First-principles data

## Pd2Be (I4/mmm)
r2SCAN results
energy above the convex hull: 0.0 meV/atom
cohesion energy: 4.50 eV per atom
density of states at the Fermi level: 0.30 per eV per atom
unenhanced Sommerfeld coefficient γ: 2.13 mJ/(mol K²)
calculated density: 9.92 g/cc

## MgCdRh8Zn4Ge2 (I4/mmm)
PBEsol+DMFT results
Sommerfeld coefficient: 15.34 mJ/(mol K²)

## As2Se2S (C2/m)
r2SCAN+rVV10 results
vibrational contribution to the entropy at 50 K: 30.0 J/(mol K)
vibrational contribution to the entropy at 100 K: 74.5 J/(mol K)
vibrational contribution to the entropy at 200 K: 143.0 J/(mol K)
vibrational contribution to the entropy at 298 K: 188.5 J/(mol K)
vibrational contribution to the entropy at 600 K: 273.0 J/(mol K)
vibrational contribution to the entropy at 1000 K: 336.5 J/(mol K)

## CrMn2Co (Fm-3m), (110)-plane biaxial strain: +2.4%
PBEsol+DMFT results
Sommerfeld coefficient: 103.44 mJ/(mol K²)

## Sc5PdAu4 (P4/mmm)
r2SCAN results
energy above the convex hull: 6 meV/atom
cohesion energy: 4.66 eV per atom
density of states at the Fermi level: 0.59 per eV per atom
unenhanced Sommerfeld coefficient γ: 14.0 mJ/(mol K²)
calculated density: 9.74 g/cc
ΔHf (incl. SOC): -0.890 eV per atom

## BaRhAsF (P4/nmm)
r2SCAN results
energy above the convex hull: 0.0 meV/atom
cohesion energy: 4.97 eV per atom
density of states at the Fermi level: 0.32 per eV per atom
unenhanced Sommerfeld coefficient γ: 3.00 mJ/(mol K²)
calculated density: 6.71 g/cc

## TlMo2O2Cl7 (Pmmn)
r2SCAN+U+rVV10 results
vibrational contribution to the entropy at 50 K: 79 J/(mol K)
vibrational contribution to the entropy at 100 K: 176 J/(mol K)
vibrational contribution to the entropy at 200 K: 324 J/(mol K)
vibrational contribution to the entropy at 298 K: 426 J/(mol K)
vibrational contribution to the entropy at 600 K: 620 J/(mol K)
vibrational contribution to the entropy at 1000 K: 769 J/(mol K)

## ScCo4B (P6/mmm)
r2SCAN results
energy above the convex hull: 82 meV/atom
cohesion energy: 5.07 eV per atom
density of states at the Fermi level: 0.93 per eV per atom
unenhanced Sommerfeld coefficient γ: 13.20 mJ/(mol K²)
calculated density: 6.95 g/cc

## Ca4PtGa12 (Im-3m)
a learned potential, quasi-harmonic to first order, at constant pressure, on a structure that the potential relaxed and DFT didn't results
Cp at 300 K (MLIP): 422 J/(mol K)

## Ba2FeTiO6 (P3m1)
r2SCAN+U results
energy above the convex hull: 32 meV/atom
density of states at the Fermi level: 0.17 per eV per atom
unenhanced Sommerfeld coefficient γ: 4.0 mJ/(mol K²)
calculated density: 6.01 g/cc

## CaRh3ZnSi (P-6m2)
r2SCAN results
energy above the convex hull: 51 meV/atom
cohesion energy: 4.78 eV per atom
density of states at the Fermi level: 0.44 per eV per atom
unenhanced Sommerfeld coefficient γ: 6.18 mJ/(mol K²)
calculated density: 7.40 g/cc

## SmBS3 (Pna2_1)
r2SCAN results
vibrational contribution to the entropy at 50 K: 14.5 J/(mol K)
vibrational contribution to the entropy at 100 K: 43.0 J/(mol K)
vibrational contribution to the entropy at 200 K: 94.0 J/(mol K)
vibrational contribution to the entropy at 298 K: 132.5 J/(mol K)
vibrational contribution to the entropy at 600 K: 209.5 J/(mol K)
vibrational contribution to the entropy at 1000 K: 270.5 J/(mol K)

## Nb6C2N (P312)
PBEsol+DMFT results
Sommerfeld coefficient: 7.641 mJ/(mol K²)

## La2V2Ge3 (Pm)
PET-OMat, harmonic, on a structure that the potential relaxed and DFT didn't results
upper-to-lower edge frequency ratio of the lowest phonon band gap (machine-learning potential, 1 if no gap): 1
zero-point energy from a machine-learned potential: 27.3 meV/atom
vibrational contribution to the entropy at T = 298 K (ML potential): 256.2 J/(mol K)

## AgCuCrF6 (C2/c)
r2SCAN+U results
Cv (T = 50 K): 47.7 J/(mol K)
Cv (T = 100 K): 99.9 J/(mol K)
Cv (T = 200 K): 162.0 J/(mol K)
Cv (T = 298 K): 189.9 J/(mol K)
Cv (T = 600 K): 214.2 J/(mol K)
Cv (T = 1000 K): 220.5 J/(mol K)

## La6SiP2Se3 (C2/m)
r2SCAN+rVV10 results
energy above the convex hull: 7 meV/atom
cohesion energy: 5.72 eV per atom
density of states at the Fermi level: 0.34 per eV per atom
unenhanced Sommerfeld coefficient γ: 9.6 mJ/(mol K²)
calculated density: 5.65 g/cc

## Sc2MgRh4In (R-3m)
r2SCAN results
energy above the convex hull: 0.0 meV/atom
cohesion energy: 5.13 eV per atom
density of states at the Fermi level: 0.33 per eV per atom
unenhanced Sommerfeld coefficient γ: 6.24 mJ/(mol K²)
calculated density: 8.31 g/cc

## YZrAu2 (Amm2)
r2SCAN results
energy above the convex hull: 50 meV/atom
cohesion energy: 4.89 eV per atom
density of states at the Fermi level: 0.71 per eV per atom
unenhanced Sommerfeld coefficient γ: 6.68 mJ/(mol K²)
calculated density: 10.85 g/cc
ΔHf (incl. SOC): -0.775 eV per atom

## MnVF4 (P2/m)
harmonic phonons (r2SCAN+U, with PBEsol+U's Born charges) results
ratio of upper to lower edge of the lowest phonon band gap (r2SCAN+U, 1 if no gap): 1
zero-point energy (r2SCAN+U): 49.6 meV/atom
lattice vibrational entropy at 298 K from r²SCAN+U harmonic phonons: 144.0 J/(mol K)
CV at 298 K (harmonic, r²SCAN+U): 128.4 J/(mol K)

## amorphous germanium-arsenic-phosphorus-tellurium (36 at.% Ge, 27 at.% As, 7 at.% P and 30 at.% Te)
r2SCAN+rVV10 results
remark: a learned potential made the glass
S_vib at T = 300 K: 4.87 k_B per atom
phonon zero-point energy: 26.6 meV/atom

## Ra2BiIrO6 (Fm-3m)
r2SCAN results
energy above the convex hull: 16 meV/atom
cohesion energy: 4.79 eV per atom
density of states at the Fermi level: 0.35 per eV per atom
unenhanced Sommerfeld coefficient γ: 8.2 mJ/(mol K²)
calculated density: 10 g/cc
ΔHf (incl. SOC): -1.812 eV per atom

## CoPd, film, in (0001) orientation,, approx. thickness: 8 Å, orientation: {111} (parent cubic basis)
PBEsol+DMFT results
Sommerfeld coefficient: 52.82 mJ/(mol K²)

## β-molybdenum monoboride (MoB), (100)-plane biaxial strain: +3.6%
PBEsol+DMFT results
Sommerfeld coefficient: 2.622 mJ/(mol K²)
experiment: unstrained MoB (phase not stated): Sommerfeld coefficient 2.32 mJ/(mol K²)

## amorphous Nb/Pb-doped TiO2 (12 cation % Nb and 8 cation % Pb)
r2SCAN+rVV10 results
remark: a learned potential made the glass
S_vib at T = 300 K: 2.19 k_B per atom
phonon zero-point energy: 72.4 meV/atom